First-principles data

At the hybrid DFT (HSE06) level, RbNpV₂O₈ (rubidium neptunium vanadium oxide) (C2/m) shows a computed Eg (direct) of 2.89 eV.